a dielectric-dependent hybrid+SOC gives a LaScO<sub>3</sub>/KTaO<sub>3</sub> heterostructure, (001) orientation, at the in-plane lattice constant of KTaO<sub>3</sub> a hole barrier from the first layer into the second of 0.128 eV, a calculated first layer's gap of 6.200 eV and a calculated second layer's gap of 3.775 eV.
a dielectric-dependent hybrid+SOC gives a K<sub>0.5</sub>Na<sub>0.5</sub>NbO<sub>3</sub>/LaAl<sub>0.5</sub>Sc<sub>0.5</sub>O<sub>3</sub> heterostructure, (001) orientation, at the in-plane lattice constant of K<sub>0.5</sub>Na<sub>0.5</sub>NbO<sub>3</sub> a hole barrier from the first layer into the second of 0.100 eV, a calculated first layer's gap of 3.067 eV and a calculated second layer's gap of 6.347 eV.
a dielectric-dependent hybrid+SOC predicts that a SrSnO<sub>3</sub>/Ba<sub>0.5</sub>Sr<sub>0.5</sub>ZrO<sub>3</sub> heterostructure, (001) orientation, at the in-plane lattice constant of SrSnO<sub>3</sub> has a hole barrier from the first layer into the second of -0.206 eV, a calculated first layer's gap of 4.28 eV and a calculated second layer's gap of 5.59 eV.
HSE06+SOC gives an AlAsSb (87.5% Sb)/CdSe heterostructure, (110) orientation, at the in-plane lattice constant of GaAs<sub>0.25</sub>Sb<sub>0.75</sub> a hole barrier from the first layer into the second of 1.189 eV, a calculated first layer's gap of 1.217 eV and a calculated second layer's gap of 1.356 eV.